Computed values

monoclinic As<sub>2</sub>Te<sub>3</sub>(100) covered by hexagonal Mg(10-10) by r2SCAN+rVV10 (remark: this method failed a lab check: work of separation) -> interfacial work of separation 1.21 J/m2
BaSO<sub>4</sub>(001) with an Ir(001) overlayer by r2SCAN+rVV10 (remark: this method failed a lab check: a work of adhesion's change between two substrates) -> interfacial work of separation 0.680 J/m2, work of adhesion (limited to the metal's work of cohesion) 0.676 J/m2, contact angle θ 144 degrees
rhombohedral Y<sub>6</sub>WO<sub>12</sub>(10-11) covered by rhombohedral Bi<sub>4</sub>Se<sub>3</sub>(0001) by r2SCAN+rVV10 (remark: this method failed a lab check: work of separation) -> interfacial work of separation 0.457 J/m2
rhombohedral AlF<sub>3</sub>(10-14) covered by tetragonal InGaP<sub>2</sub>(100) [zincblende (110)] by r2SCAN+rVV10 -> interfacial work of separation 0.676 J/m2, shortest interatomic distance across the interface 1.99 Å, interfacial dipole energy -1.74 eV
P42/mnm GeO2(100) on P2/c LuTaO4(010) by r2SCAN+rVV10 -> interfacial work of separation 0.25 J/m2, shortest interatomic distance across the interface 2.58 Å, interfacial dipole energy -0.03 eV
full-Heusler Co<sub>2</sub>FeGa(110) covered by orthorhombic RuB<sub>2</sub>(110) by r2SCAN+rVV10 -> interfacial work of separation 4.23 J/m2, shortest interatomic distance across the interface 2.10 Å, contact potential difference Φ(RuB<sub>2</sub>) − Φ(Co<sub>2</sub>FeGa) 0.51 eV
Cmmm Ta5B6(111) on P63/mmc LaSeF(10-10) by r2SCAN+rVV10 (remark: this method failed a lab check: work of separation) -> interfacial work of separation 0.87 J/m2
Y<sub>2</sub>SiO<sub>5</sub>(001) with a Pd(001) overlayer by r2SCAN+rVV10 (remark: this method failed a lab check: a work of adhesion's change between two substrates) -> interfacial work of separation 1.13 J/m2, work of adhesion (limited to the metal's work of cohesion) 1.13 J/m2, contact angle θ 117 degrees